PBE predicts that antifluorite lithium sulfide (Li2S) (Fm-3m) has an average linear CTE at 300 K of 23.34 ×10⁻⁶ K⁻¹, an average Grüneisen parameter at 300 K of 1.264, a molar heat capacity at constant pressure and 300 K of 64.77 J/(mol K) and an entropy (298.15 K) of 60.78 J/(mol K). As measured, it has a standard entropy of 61 J/(mol K) (298 K).
PBEsol predicts that rhodium aluminide (RhAl) (R-3m) has an average linear CTE at 300 K of 8.667 ×10⁻⁶ K⁻¹, an average Grüneisen parameter at 300 K of 1.960, a molar heat capacity at constant pressure and 300 K of 45.44 J/(mol K) and an entropy (298.15 K) of 50.56 J/(mol K).
PBE gives cubic diamond (carbon) (C) an average linear CTE at 300 K of 1.098 ×10⁻⁶ K⁻¹, an average Grüneisen parameter at 300 K of 0.769, a molar heat capacity at constant pressure and 300 K of 6.373 J/(mol K) and an entropy (298.15 K) of 2.419 J/(mol K). When it is measured, the linear thermal expansion coefficient is 1 10⁻⁶/K (diamond, 298 K), the Grüneisen parameter is 1.1 (diamond, 293 K, from expansion), the heat capacity is 6.25 J/(mol K) (diamond) and the standard entropy is 2.377 J/(mol K) (diamond, 298 K).
PBEsol, quasi-harmonic to first order, at constant pressure predicts that Ni2TiAl (Fm-3m) has an isobaric heat capacity C_p at 300 K (PBEsol) of 95.2 J/(mol K).
PBEsol predicts that zinc-blende mercury sulfide (HgS) has an average linear CTE at 300 K of 2.571 ×10⁻⁶ K⁻¹, an average Grüneisen parameter at 300 K of 0.304, a molar heat capacity at constant pressure and 300 K of 47.00 J/(mol K) and an entropy (298.15 K) of 87.68 J/(mol K). Experiment gives HgS (F-43m) a linear thermal expansion coefficient of 7.7 10⁻⁶/K (zincblende, 300 K), a heat capacity of 48.8 J/(mol K) (sphalerite, 300 K) and a standard entropy of 19.9 cal/(mol K) (metacinnabar).
r²SCAN, harmonic gives HgSn7 (P6/mmm) a r2SCAN ratio of the top to the bottom of the first phonon gap (1 if gapless) of 1, a zero-point energy E_ZP from r2SCAN phonons of 13.7 meV per atom and a DFT (r2SCAN) vibrational entropy at T = 298 K of 428.0 J/(mol K).
PBEsol gives Cs2PtI6 (Fm-3m) a lowest optical-branch frequency at the BZ center (negative for an imaginary mode) of 23.70 1/cm, an average linear CTE at 300 K of 44.22 ×10⁻⁶ K⁻¹, an average Grüneisen parameter at 300 K of 1.436, a molar heat capacity at constant pressure and 300 K of 233.82 J/(mol K) and an entropy (298.15 K) of 498.33 J/(mol K).
PBE predicts that rock-salt sodium hydride (NaH) (remark: doubtful) has an average linear CTE at 300 K of 37.35 ×10⁻⁶ K⁻¹, an average Grüneisen parameter at 300 K of 1.284, a molar heat capacity at constant pressure and 300 K of 36.14 J/(mol K) and an entropy (298.15 K) of 38.96 J/(mol K). Experimentally, it has a linear thermal expansion coefficient of 64 10⁻⁶/K (300 to 673 K), a heat capacity of 36.39 J/(mol K) (298 K) and a standard entropy of 40 J/(mol K) (cubic, 298 K).
PET-OMAD-S (machine-learned potential) gives LiBaAs (P6_3/mmc) an entropy (298.15 K) of 113.28 J/(mol K).
PBEsol gives otavite (cadmium carbonate) (CdCO3) a mean electronic dielectric constant ε_∞ of 3.387, an average linear CTE at 300 K of 8.248 ×10⁻⁶ K⁻¹, an average Grüneisen parameter at 300 K of 1.010, a molar heat capacity at constant pressure and 300 K of 81.85 J/(mol K), an entropy (298.15 K) of 98.00 J/(mol K) and a long-wavelength index of refraction (isotropic average) of 1.840. In experiments on it, the linear thermal expansion coefficient is 18.98 10⁻⁶/K (calcite type, along c, 298 K), the heat capacity is 82 J/(mol K) (298 K), the standard entropy is 25.2 cal/(mol K) (298 K) and the refractive index is 1.828 (calcite type, at 589 nm, in the basal plane).
PBEsol predicts that antifluorite potassium oxide (K2O) has a lowest optical-branch frequency at the BZ center (negative for an imaginary mode) of 155.7 1/cm, a molar heat capacity at constant pressure and 300 K of 74.22 J/(mol K) and an entropy (298.15 K) of 103.26 J/(mol K). In the lab, K2O (Fm-3m) shows a heat capacity of 74.42 J/(mol K) (298 K) and a standard entropy of 96.3 J/(mol K) (298 K).
PBE predicts that palladium sulfide (PdS) (P4_2/mmc) has an entropy (298.15 K) of 57.38 J/(mol K). When PdS (P42/m) is measured, the standard entropy is 46 J/(mol K) (298 K).
PBE gives B1 sodium iodide (NaI) an average linear CTE at 300 K of 45.84 ×10⁻⁶ K⁻¹, an average Grüneisen parameter at 300 K of 1.784, a molar heat capacity at constant pressure and 300 K of 52.72 J/(mol K) and an entropy (298.15 K) of 101.12 J/(mol K). In experiments on it, the linear thermal expansion coefficient is 48 10⁻⁶/K (NaCl type), the Grüneisen parameter is 1.66 (NaCl structure, 298 K, thermodynamic), the heat capacity is 12.48 cal/(mol K) (298 K) and the standard entropy is 98.5 J/(mol K) (298 K).
PBEsol predicts that Si2As2O (Cmc2_1) has a lowest optical-branch frequency at the BZ center (negative for an imaginary mode) of 68.58 1/cm, a mean electronic dielectric constant ε_∞ of 9.225, an average linear CTE at 300 K of 4.500 ×10⁻⁶ K⁻¹, an average Grüneisen parameter at 300 K of 0.190, a molar heat capacity at constant pressure and 300 K of 101.80 J/(mol K) and an entropy (298.15 K) of 123.70 J/(mol K).
PBEsol, harmonic predicts that Hg3Te2Br2 (I2_13) has an edge ratio ν_high/ν_low of the lowest-frequency vibrational band gap calculated with PBEsol (1 if no gap opens) of 1.23, a ZPE (PBEsol) of 14.4 meV per atom, a vibrational entropy at 298 K (PBEsol) of 397.6 J/(mol K) and a constant-volume heat capacity at 298 K (PBEsol, harmonic approximation) of 171.5 J/(mol K).
a learned potential, harmonic, at constant volume, on a structure that the potential relaxed and DFT didn't gives BeGaReO6 (P21) a lattice specific heat C_v at 298 K (harmonic phonons, ML potential) of 152.1 J/(mol K).